r2SCAN+rVV10 predicts that CePrH₂Cl₄ in P-6m2 has a M_tot (excl. Pr 4f) of 0.00 μB per formula unit.